Simulation summary

Cs2K4Fe2O5 (C2/m)
functional: r²SCAN+U
m*_DOS (electrons): 0.56 m₀
effective density of states in the conduction band at 300 K: 1e+19 cm⁻³
splitting between the lowest CB and the next like-spin CB: 0.71 eV
m_h: 16 m₀
DOS effective mass m*_DOS (holes): 13 m₀
effective density of states in the valence band at 300 K: 1.2e+21 cm⁻³

BaBiPuO6 (P-31c)
functional: r2SCAN
net magnetization: 0.00 μB/atom

Ho3Ag4Sn4 (Immm), (100) surface, ending in Ho3Ag4Sn4 over Ho3Ag4Sn4
functional: r2SCAN
vacuum work function: 4.23 eV

Ag3MnI2F6 (C2/m)
functional: r²SCAN+U
Mn–F nearest-neighbor distance: 1.82 Å
Ag–F nearest-neighbor distance: 2.56 Å
Ag–I nearest-neighbor distance: 2.70 Å

Bi5S7 (C2/m)
functional: r²SCAN+rVV10
width of the hyperbolic region: 0.00 eV
mean imaginary part of the interband dielectric function from 800 to 2500 nm: 8.7

In7Te10 (R32)
functional: r²SCAN and r²SCAN+rVV10
max. EO coefficient r_ij: 2.45 pm/V
maximum n³r: 58.5 pm/V
highest n³r normalized by the relative permittivity in the field direction: 5.23 pm/V

Ag3NpF8 (I4/mmm)
functional: r²SCAN+U
reflectance at a wavelength of 450 nm: 7 %
reflectance at a wavelength of 550 nm: 5 %
reflectance at a wavelength of 633 nm: 5 %
reflectance at a wavelength of 650 nm: 4 %

tetragonal Cu2ZnSiTe4(110) with a hexagonal Zn(0001) overlayer
functional: r²SCAN+rVV10
minimum atom–atom distance between film and substrate: 2.36 Å
interface dipole potential step ΔV: 0.08 eV